First-principles data

compound; symmetry; system; functional; HSE06 electron effective mass along the lightest direction [m0]; assured m*_DOS,e (HSE06) [m0]; N_v*K* (electrons, HSE06); assured HSE06 conduction-band complexity factor; smallest HSE06 direct gap between the first and second conduction bands near the band edge [eV]; min[E_CB2(k) − E_CB1(k)] for k near the CBM (HSE06, up to 5 eV) [eV]
Zn4As8O7; P3; carriers: electrons; hybrid DFT (HSE06); 0.23; 1.28; 6.9; 6.9; 0.49; 0.49